First-principles data

With r2SCAN, we obtain for YMg2Au3 (space group P-3m1) a volume-specific absorption cross-section σ_abs/V of a small sphere in H₂O (400–700 nm) of 25 μm²/μm³ and a volume-specific absorption cross-section σ_abs/V of a small sphere in H₂O (700–1350 nm) of 2.6 μm²/μm³.

With r2SCAN with HSE06 band edges, we obtain for Mg on Al's site in CuAlTeSe (space group Cc) a (−1/0) thermodynamic transition level above the valence band edge of 0.07 eV and a (−1/0) thermodynamic transition level below the conduction band edge of 2.09 eV.